Sr2WN3 (space group P-1), at 300 K
functional: DFT (r2SCAN)
upper cut-off frequency enclosing 50% of the integrated spectral thermal conductivity κ(ω) for 100 nm grains: 62 cm⁻¹
upper cut-off frequency enclosing 90% of the integrated spectral thermal conductivity κ(ω) for 100 nm grains: 169 cm⁻¹

La3AlVS7 (space group P63), at 300 K
functional: DFT (r2SCAN)
upper cut-off frequency enclosing 50% of the integrated spectral thermal conductivity κ(ω) for 100 nm grains: 47 cm⁻¹
upper cut-off frequency enclosing 90% of the integrated spectral thermal conductivity κ(ω) for 100 nm grains: 141 cm⁻¹

AgAlGeSe4 (space group I-4, no. 82), T/K = 600
functional: r2SCAN+rVV10
upper cut-off frequency enclosing 50% of the integrated spectral thermal conductivity κ(ω) for 100 nm grains: 30 cm⁻¹
upper cut-off frequency enclosing 90% of the integrated spectral thermal conductivity κ(ω) for 100 nm grains: 85 cm⁻¹

sodium stannate (space group C2/c, no. 15), T/K = 300
functional: DFT (r2SCAN)
upper cut-off frequency enclosing 50% of the integrated spectral thermal conductivity κ(ω) for 100 nm grains: 89 cm⁻¹
upper cut-off frequency enclosing 90% of the integrated spectral thermal conductivity κ(ω) for 100 nm grains: 228 cm⁻¹

Ni3PdO6 (space group R3, no. 146), T/K = 600
functional: r2SCAN+U
upper cut-off frequency enclosing 50% of the integrated spectral thermal conductivity κ(ω) for 100 nm grains: 113 cm⁻¹
upper cut-off frequency enclosing 90% of the integrated spectral thermal conductivity κ(ω) for 100 nm grains: 210 cm⁻¹

sodium cadmium phosphate (space group Pnma, no. 62), T/K = 300
functional: DFT (r2SCAN)
upper cut-off frequency enclosing 50% of the integrated spectral thermal conductivity κ(ω) for 100 nm grains: 64 cm⁻¹
upper cut-off frequency enclosing 90% of the integrated spectral thermal conductivity κ(ω) for 100 nm grains: 177 cm⁻¹

CuMgCr4Se8 (space group F-43m, no. 216), T/K = 600
functional: DFT (r2SCAN)
upper cut-off frequency enclosing 50% of the integrated spectral thermal conductivity κ(ω) for 100 nm grains: 51 cm⁻¹
upper cut-off frequency enclosing 90% of the integrated spectral thermal conductivity κ(ω) for 100 nm grains: 107 cm⁻¹

pseudobrookite Sc2TiO5, T/K = 600
functional: DFT (r2SCAN)
upper cut-off frequency enclosing 50% of the integrated spectral thermal conductivity κ(ω) for 100 nm grains: 107 cm⁻¹
upper cut-off frequency enclosing 90% of the integrated spectral thermal conductivity κ(ω) for 100 nm grains: 367 cm⁻¹

Ba3TlBr (space group P21/m, no. 11), T/K = 300
functional: r2SCAN+rVV10
upper cut-off frequency enclosing 50% of the integrated spectral thermal conductivity κ(ω) for 100 nm grains: 25 cm⁻¹
upper cut-off frequency enclosing 90% of the integrated spectral thermal conductivity κ(ω) for 100 nm grains: 64 cm⁻¹

BaPt2P3 (space group P21/c, no. 14), T/K = 300
functional: DFT (r2SCAN)
upper cut-off frequency enclosing 50% of the integrated spectral thermal conductivity κ(ω) for 100 nm grains: 81 cm⁻¹
upper cut-off frequency enclosing 90% of the integrated spectral thermal conductivity κ(ω) for 100 nm grains: 158 cm⁻¹

Au2O3 (space group Fdd2), at 300 K
functional: DFT (r2SCAN)
upper cut-off frequency enclosing 50% of the integrated spectral thermal conductivity κ(ω) for 100 nm grains: 82 cm⁻¹
upper cut-off frequency enclosing 90% of the integrated spectral thermal conductivity κ(ω) for 100 nm grains: 152 cm⁻¹

BaSrCuO3 (space group C2/m, no. 12), T/K = 300
functional: DFT (r2SCAN)
upper cut-off frequency enclosing 50% of the integrated spectral thermal conductivity κ(ω) for 100 nm grains: 76 cm⁻¹
upper cut-off frequency enclosing 90% of the integrated spectral thermal conductivity κ(ω) for 100 nm grains: 266 cm⁻¹

La4N2Te3 (space group Pnma, no. 62), T/K = 300
functional: r2SCAN+rVV10
upper cut-off frequency enclosing 50% of the integrated spectral thermal conductivity κ(ω) for 100 nm grains: 42 cm⁻¹
upper cut-off frequency enclosing 90% of the integrated spectral thermal conductivity κ(ω) for 100 nm grains: 356 cm⁻¹

AlSe (space group P63mc), at 300 K
functional: r2SCAN+rVV10
upper cut-off frequency enclosing 50% of the integrated spectral thermal conductivity κ(ω) for 100 nm grains: 86 cm⁻¹
upper cut-off frequency enclosing 90% of the integrated spectral thermal conductivity κ(ω) for 100 nm grains: 121 cm⁻¹

K4Ru2OCl10 (space group I4/mmm), at 300 K
functional: r2SCAN+rVV10
upper cut-off frequency enclosing 50% of the integrated spectral thermal conductivity κ(ω) for 100 nm grains: 33 cm⁻¹
upper cut-off frequency enclosing 90% of the integrated spectral thermal conductivity κ(ω) for 100 nm grains: 170 cm⁻¹